Simulation summary

Formula	Symmetry	System	Theory	Mean electron effective mass [electron masses]
KCu₄MgV₃O₁₃	P2₁/m	-	DFT-r2SCAN	18.00
Cs₂SnPbSe₆	P1	+2% (001) biaxial strain	DFT-PBEsol	0.47